Simulation summary

compound & space group & functional & result \\
\hline
NiNbSrLi2Na3As4 & P1 & r2SCAN & unit cell volume 251.5 Å³; number of formula units Z 1 \\
zinc-blende InN & - & GFN1-xTB (tight binding) & unit cell volume 139.3 Å³; number of formula units Z 4 \\
La6AuSe5 (lanthanum gold selenide) & C2/m & r²SCAN+rVV10 & unit cell volume 683.8 Å³; number of atoms in the cell 24; volume per atom 28.49 Å³ \\
SnGeSeTe & R3m & rev-vdW-DF2 & unit cell volume (hexagonal axes) 346.8 Å³; number of atoms in the cell 12 \\
La2STe2 & Cmc21 & HSE06 & unit cell volume (20 atoms) 666.9 Å³ \\
Ca2Pd3As3 (calcium palladium arsenide) & Immm & r2SCAN & unit cell volume 632.0 Å³; number of atoms in the cell 32; volume per atom 19.75 Å³ \\
Mg5ZnO6 (magnesium zinc oxide) & P4/mmm & MACE-MPA-0 (machine-learned potential) & unit cell volume 117.0 Å³; number of formula units Z 1 \\
RuSi (ruthenium silicide) & Immm & rev-vdW-DF2 & unit cell volume 107.3 Å³; number of formula units Z 4 \\
Zr2ZnAs (zirconium zinc arsenide) & P21/m & r2SCAN & unit cell volume 148.6 Å³; number of formula units Z 2 \\
rock-salt ScN & - & r2SCAN & unit cell volume (Z = 4) 91.00 Å³ \\
Bi2MgTiO6 & P21/c & HSE06 & unit cell volume 239.4 Å³; number of formula units Z 2 \\
PtCs2Te2S & P21/m & r²SCAN+rVV10 & unit cell volume 424.6 Å³; number of formula units Z 2 \\
ThCr2B6 (thorium chromium boride) & Immm & r2SCAN & unit cell volume (Z = 2) 169.8 Å³ \\
intermetallic Pd2AuAgSn & P3m1 & optB88-vdW & unit cell volume 96.96 Å³; number of atoms in the cell 5 \\
CrN2 (chromium nitride) & P-6m2 & ωB97X & unit cell volume 22.84 Å³; number of formula units Z 1; volume per atom 7.613 Å³ \\
MgCa4Te4S & Immm & PBEsol & unit cell volume (20 atoms) 570.6 Å³ \\